DFT results

Q: What does DFT-PBEsol give for YIn2BiSeS3 in Pm?
A: The lowest optical phonon frequency at Γ (imaginary shown as negative) is 39.13 cm^-1.